crystal	space group	system	functional	result
Ga-1212 Sr₂EuCu₂GaO₇	-	300 K	DFT-r2SCAN	frequency at which the normalised accumulated lattice thermal conductivity reaches 50% 62 cm^-1; frequency at which the normalised accumulated lattice thermal conductivity reaches 90% 274 cm^-1
Ca₂SnI₆	P3̄1m, no. 162	300 K	r2SCAN+rVV10	frequency at which the normalised accumulated lattice thermal conductivity reaches 50% 28 cm^-1; frequency at which the normalised accumulated lattice thermal conductivity reaches 90% 57 cm^-1
BaSi₇N₁₀	Pc, no. 7	600 K	DFT-r2SCAN	frequency at which the normalised accumulated lattice thermal conductivity reaches 50% 181 cm^-1; frequency at which the normalised accumulated lattice thermal conductivity reaches 90% 548 cm^-1
MgSe₂O₅ (magnesium diselenite)	Pbcn, no. 60	300 K	DFT-r2SCAN	frequency at which the normalised accumulated lattice thermal conductivity reaches 50% 52 cm^-1; frequency at which the normalised accumulated lattice thermal conductivity reaches 90% 194 cm^-1
YSGG (yttrium scandium gallium garnet)	-	600 K	DFT-r2SCAN	frequency at which the normalised accumulated lattice thermal conductivity reaches 50% 57 cm^-1; frequency at which the normalised accumulated lattice thermal conductivity reaches 90% 169 cm^-1
SrLaCoO4	Cmcm	at 300 K	r2SCAN+U	frequency at which the normalised accumulated lattice thermal conductivity reaches 50% 71 cm^-1; frequency at which the normalised accumulated lattice thermal conductivity reaches 90% 291 cm^-1
Gd4Zr3O12	P-1	at 600 K	DFT-r2SCAN	frequency at which the normalised accumulated lattice thermal conductivity reaches 50% 48 cm^-1; frequency at which the normalised accumulated lattice thermal conductivity reaches 90% 161 cm^-1
NiGe₃P₄	I4̄2m, no. 121	300 K	DFT-r2SCAN	frequency at which the normalised accumulated lattice thermal conductivity reaches 50% 70 cm^-1; frequency at which the normalised accumulated lattice thermal conductivity reaches 90% 127 cm^-1
NaBiCu2F8	I422	at 300 K	DFT-r2SCAN	frequency at which the normalised accumulated lattice thermal conductivity reaches 50% 44 cm^-1; frequency at which the normalised accumulated lattice thermal conductivity reaches 90% 195 cm^-1
parawollastonite (monocalcium silicate)	-	300 K	DFT-r2SCAN	frequency at which the normalised accumulated lattice thermal conductivity reaches 50% 66 cm^-1; frequency at which the normalised accumulated lattice thermal conductivity reaches 90% 191 cm^-1
beta-SbO2	C2/c	at 300 K	DFT-r2SCAN	frequency at which the normalised accumulated lattice thermal conductivity reaches 50% 57 cm^-1; frequency at which the normalised accumulated lattice thermal conductivity reaches 90% 191 cm^-1
Ca2RhSnO6	P21/c	at 300 K	DFT-r2SCAN	frequency at which the normalised accumulated lattice thermal conductivity reaches 50% 81 cm^-1; frequency at which the normalised accumulated lattice thermal conductivity reaches 90% 205 cm^-1
Ag₂FeGaO₄	P3̄m1, no. 164	600 K	r2SCAN+U	frequency at which the normalised accumulated lattice thermal conductivity reaches 50% 89 cm^-1; frequency at which the normalised accumulated lattice thermal conductivity reaches 90% 243 cm^-1
palmierite-type barium orthovanadate	-	300 K	DFT-r2SCAN	frequency at which the normalised accumulated lattice thermal conductivity reaches 50% 66 cm^-1; frequency at which the normalised accumulated lattice thermal conductivity reaches 90% 363 cm^-1
CdGeAsP	I212121	at 600 K	DFT-r2SCAN	frequency at which the normalised accumulated lattice thermal conductivity reaches 50% 32 cm^-1; frequency at which the normalised accumulated lattice thermal conductivity reaches 90% 86 cm^-1
VPd₂	Immm, no. 71	300 K	DFT-r2SCAN	frequency at which the normalised accumulated lattice thermal conductivity reaches 50% 96 cm^-1; frequency at which the normalised accumulated lattice thermal conductivity reaches 90% 174 cm^-1
CuMn₂(PO₄)₃	P1̄, no. 2	300 K	r2SCAN+U	frequency at which the normalised accumulated lattice thermal conductivity reaches 50% 92 cm^-1; frequency at which the normalised accumulated lattice thermal conductivity reaches 90% 351 cm^-1
Mg₆ZnMnO₈	P4/mmm, no. 123	600 K	r2SCAN+U	frequency at which the normalised accumulated lattice thermal conductivity reaches 50% 70 cm^-1; frequency at which the normalised accumulated lattice thermal conductivity reaches 90% 311 cm^-1
ordered Cd₀.₅Zn₀.₅SiP₂	I4̄, no. 82	600 K	DFT-r2SCAN	frequency at which the normalised accumulated lattice thermal conductivity reaches 50% 43 cm^-1; frequency at which the normalised accumulated lattice thermal conductivity reaches 90% 104 cm^-1
MnCrAsO₆	P4₂nm, no. 102	300 K	r2SCAN+U	frequency at which the normalised accumulated lattice thermal conductivity reaches 50% 120 cm^-1; frequency at which the normalised accumulated lattice thermal conductivity reaches 90% 269 cm^-1
CdSnAsP	I212121	at 300 K	r2SCAN+rVV10	frequency at which the normalised accumulated lattice thermal conductivity reaches 50% 31 cm^-1; frequency at which the normalised accumulated lattice thermal conductivity reaches 90% 72 cm^-1
Cu(IO3)2	P21	at 300 K	DFT-r2SCAN	frequency at which the normalised accumulated lattice thermal conductivity reaches 50% 39 cm^-1; frequency at which the normalised accumulated lattice thermal conductivity reaches 90% 114 cm^-1
Ba₃Mg₂Cu₂P₄	P3̄m1, no. 164	300 K	DFT-r2SCAN	frequency at which the normalised accumulated lattice thermal conductivity reaches 50% 64 cm^-1; frequency at which the normalised accumulated lattice thermal conductivity reaches 90% 202 cm^-1
Mg₂CoTa₂O₈	C2/c, no. 15	300 K	r2SCAN+U	frequency at which the normalised accumulated lattice thermal conductivity reaches 50% 57 cm^-1; frequency at which the normalised accumulated lattice thermal conductivity reaches 90% 263 cm^-1
Ba3Sc2MoO9	P-3m1	at 600 K	DFT-r2SCAN	frequency at which the normalised accumulated lattice thermal conductivity reaches 50% 65 cm^-1; frequency at which the normalised accumulated lattice thermal conductivity reaches 90% 307 cm^-1
Rb2NaP	P63/mmc	at 300 K	r2SCAN+rVV10	frequency at which the normalised accumulated lattice thermal conductivity reaches 50% 40 cm^-1; frequency at which the normalised accumulated lattice thermal conductivity reaches 90% 142 cm^-1
MgVO2	Fd-3m	at 600 K	r2SCAN+U	frequency at which the normalised accumulated lattice thermal conductivity reaches 50% 96 cm^-1; frequency at which the normalised accumulated lattice thermal conductivity reaches 90% 294 cm^-1
MnSc₂Se₄	C2/m, no. 12	300 K	DFT-r2SCAN	frequency at which the normalised accumulated lattice thermal conductivity reaches 50% 57 cm^-1; frequency at which the normalised accumulated lattice thermal conductivity reaches 90% 169 cm^-1
Rb₅CuO₂Te	P4/mmm, no. 123	300 K	r2SCAN+rVV10	frequency at which the normalised accumulated lattice thermal conductivity reaches 50% 27 cm^-1; frequency at which the normalised accumulated lattice thermal conductivity reaches 90% 92 cm^-1
CsBa2Br5	P21/c	at 300 K	r2SCAN+rVV10	frequency at which the normalised accumulated lattice thermal conductivity reaches 50% 20 cm^-1; frequency at which the normalised accumulated lattice thermal conductivity reaches 90% 69 cm^-1
K₆Si₂O₇	P2₁/c, no. 14	300 K	DFT-r2SCAN	frequency at which the normalised accumulated lattice thermal conductivity reaches 50% 49 cm^-1
YCu₃S₃	R3̄, no. 148	300 K	DFT-r2SCAN	frequency at which the normalised accumulated lattice thermal conductivity reaches 50% 42 cm^-1; frequency at which the normalised accumulated lattice thermal conductivity reaches 90% 79 cm^-1